PbCl2 (P-6) by r2SCAN+rVV10 -> conventional cell volume 551.2 Å³, number of atoms in the cell 21
In3Ga2As2Sb3 (C2) by DFT-PBEsol -> conventional cell volume (20 atoms) 590.5 Å³, volume per atom 29.52 Å³
Sr3SbO6 (R-3) by DFT (r2SCAN) -> conventional cell volume (hexagonal axes, Z = 3) 463.8 Å³
Zr4Co2In4Sn (Cmmm) by DFT (r2SCAN) -> conventional cell volume (Z = 2) 449.5 Å³, volume per atom 20.43 Å³
CsBaFe3O6 (P21) by r2SCAN+U -> conventional cell volume (22 atoms) 420.6 Å³
Ir4SiGe3 (R3) by SevenNet-l3i5 (machine-learned potential) -> conventional cell volume (hexagonal axes) 363.2 Å³, number of formula units Z 3
Ca4Pd2Au (R-3m) by PET-OMAD-S (machine-learned potential) -> conventional cell volume (hexagonal axes, Z = 3) 514.2 Å³, volume per atom 24.48 Å³
Ba2CrNbO6 (P63/mmc) by r2SCAN+U -> conventional cell volume 539.2 Å³, number of atoms in the cell 40
CaTaN2 (Pnma) by DFT (r2SCAN) -> conventional cell volume 204.3 Å³, number of atoms in the cell 16
RbRhTe2 (R-3m) by PET-MAD-S 1.6 (machine-learned potential) -> conventional cell volume (hexagonal axes) 351.4 Å³, number of formula units Z 3
GaAlPSb (R3m) by PW91 -> conventional cell volume (hexagonal axes) 301.5 Å³, number of formula units Z 3, volume per atom 25.12 Å³
RuFeP6O18 (P-1) by PBE+U -> conventional cell volume (26 atoms) 386.6 Å³